strontium hafnium oxide (SrHfO3) in R3c, no. 161, keeping the SrTiO3 lattice; r2SCAN; lowest zone-centre optic mode frequency (negative when imaginary): -93.09 1/cm; average ε∞: 4.150; long-wavelength index of refraction (isotropic average): 2.037; double refraction (ne − no): -0.033
InAl5PAs5 in P3m1, no. 156; HSE06 (remark: doubtful: it includes the strain energy of another functional's geometry); formation energy from the elements: -0.58 eV atom⁻¹
LuCu2ScO2Se2 in P4mm, no. 99; r²SCAN shifted to the HSE06 gap; ordinary refractive index at 589 nm: 3.06; refractive index at 589 nm for light polarized along c: 2.90
olivine-type Ca2GeS4, calculated at 300 K; r²SCAN+rVV10; third-order anharmonic force in classically sampled thermal configurations as a percent of the harmonic force: 19; four-phonon percentage of the total scattering rate of heat-carrying phonons: 9; percentage of lattice thermal conductivity from wave-like tunnelling: 8